{"compound": "Ag2Al2Te3Se", "space_group": "C2", "system": "(110) surface, ending in Ag over Te and, on the other side, ending in Te over Al, Te and Al", "method": "r²SCAN+rVV10", "averaged surface energy E_surf [J/m^2]": 0.44, "average of the principal surface stresses (mean of both faces, tension positive) [N/m]": 0.3}
{"compound": "strontium hafnium oxide", "space_group": "Cmcm", "system": "(110)-oriented surface, 2 O termination above O", "method": "r2SCAN", "averaged surface energy E_surf [J/m^2]": 1.43, "occupied surface-state level above the bulk VBM [eV]": 0.43, "average of the principal surface stresses (mean of both faces, tension positive) [N/m]": 1.3}